Compound; Symmetry; Theory; Energy above hull [meV/atom]; Cohesive energy [eV/atom]; States at Fermi level [per eV per atom]; Unenhanced Sommerfeld coefficient [mJ/(mol K²)]; Density [g/cm³]
intermetallic LaMgAg2; Amm2; r2SCAN; 124; 3.00; 0.84; 7.92; 6.34